When Nb₃MnN₃ [Pm3̄m, cubic] is calculated with DFT (r2SCAN), the cell volume (Z = 1) is 81.62 Å³.

We ran PET-OMat-S (machine-learned potential) on Cu₂Ni₃Co [Pmn2₁, orthorhombic] and found that its cell volume is 133.3 Å³ and its number of formula units Z is 2.